Calculated properties

Within OFR2, Al$_3$CoNi$_2$ (P4/mmm, #123) is found to have a volume of the unit cell of 69.08 Å³, a number of atoms in the cell of 6 and a volume per atom of 11.51 Å³.